{"compound": "CrAs", "space_group": "P63/mmc", "method": "r²SCAN", "total magnetic moment per atom [μB/atom]": 0.00, "experiment": "CrAs (zincblende, F-43m): saturation moment per atom 1.5 μB (film, 300 K, epitaxial on GaAs(001), field in plane, SQUID magnetometry)"}
{"compound": "Cs2HfF6", "space_group": "Fm-3m", "method": "GGA-PBEsol", "calculated band-gap energy [eV]": 7.36}
{"compound": "CaMnGe", "space_group": "P4/nmm", "system": "at 300 K", "method": "r²SCAN", "frequency at which the normalised accumulated lattice thermal conductivity reaches 50% [cm-1]": 79, "frequency at which the normalised accumulated lattice thermal conductivity reaches 90% [cm-1]": 174}
{"compound": "La2CuTiO6", "space_group": "P21/c", "method": "r2SCAN+U", "Neel temperature [K]": 9.1, "magnetic transition temperature from mean-field theory (MFT) [K]": 17, "paramagnetic Curie temperature θ_p [K]": -15, "bandwidth of the spin-wave dispersion [meV]": 9.3, "maximum spin-wave velocity [km s⁻¹]": 8.8, "magnon velocity (minimum) [km s⁻¹]": 2.4}